Computed values

MnCo4Ga3 (Pmmm, no. 47) | r²SCAN | net magnetic moment 0.64 μB/atom
CaMgTi2O6 (P42/nmc, no. 137) | r²SCAN | density 4.05 g/cm³ | energy above competing phases 35 meV/atom | cohesive energy 6.33 eV/atom
Pt3I8 (P41212) | r2SCAN+rVV10 | energy above hull 0.0 meV/atom | cohesive energy 2.91 eV/atom | density 7.29 g/cm³ | formation energy with spin-orbit coupling -0.151 eV/atom
HfZr2Ni4Bi2Sb2 (I-42m, no. 121) | r²SCAN | vibrational free energy (50 K) 29 meV/atom | vibrational free energy (100 K) 26 meV/atom | vibrational free energy (200 K) 6 meV/atom | vibrational free energy (298 K) -24 meV/atom | vibrational free energy (600 K) -160 meV/atom | vibrational free energy (1000 K) -400 meV/atom
La8Sb3Te4Se (R-3m, no. 166) | r2SCAN+rVV10 | mean Bader charge (La) 1.54 e | mean Bader charge (Sb) -1.73 e | mean Bader charge (Te) -1.41 e | mean Bader charge (Se) -1.52 e
MgZr3N (Pm-3m, no. 221) | r²SCAN | mean Bader basin volume (Mg) 6.7 Å³ | mean Bader basin volume (Zr) 23.9 Å³ | mean Bader basin volume (N) 13.9 Å³
cubic Na2S(111) covered by hexagonal MoTe2(0001) | r2SCAN+rVV10 | work of separation 0.256 J/m² | shortest distance across 3.17 Å | interface dipole 0.573 eV
Ca3Au3Al8 (C2/m, no. 12) | r²SCAN | unscreened plasma energy of free electrons 4.09 eV | least unscreened plasma energy over polarisations 3.33 eV | lowest plasmon 13.60 eV | plasmonic quality −ε1/ε2 at 633 nm 0.17 | sunlight absorbed by an opaque piece 37 % | daylight through a 10 nm film 20 %